{"formula": "SrLa2Cu", "sg": "P4mm, no. 99", "xc": "GGA-PBEsol", "volume of the unit cell (Z = 1) [Å³]": 123.5, "volume per atom [Å³]": 30.88}
{"formula": "zinc-blende GaSb", "sg": "F-43m", "xc": "GGA-PBE", "volume of the unit cell [Å³]": 240.3, "number of formula units Z": 4}
{"formula": "VNi2Al", "sg": "Fm-3m", "xc": "OFR2", "volume of the unit cell [Å³]": 188.4, "number of atoms in the cell": 16}
{"formula": "Mg3ZnO4", "sg": "P4/mmm, no. 123", "xc": "r²SCAN", "volume of the unit cell [Å³]": 75.27, "number of formula units Z": 1}